r2SCAN+U gives NiPtRhO6 [P-31c] a distance to the convex hull of 100 meV atom⁻¹, a DOS(EF) of 0.35 per eV per atom, a bare Sommerfeld coefficient of 7.29 mJ/(mol K²), a density ρ of 7.94 g/cm^3 and a formation energy E_f calculated with spin–orbit coupling (SOC) of -0.783 eV per atom.
r²SCAN predicts that CuRhSnSe4 [Imma] has a constant-volume heat capacity (Cv, 50 K) of 51.1 J/(mol K), a constant-volume heat capacity (Cv, 100 K) of 114.1 J/(mol K), a constant-volume heat capacity (Cv, 200 K) of 155.4 J/(mol K), a constant-volume heat capacity (Cv, 298 K) of 165.2 J/(mol K), a constant-volume heat capacity (Cv, 600 K) of 172.2 J/(mol K) and a constant-volume heat capacity (Cv, 1000 K) of 173.6 J/(mol K).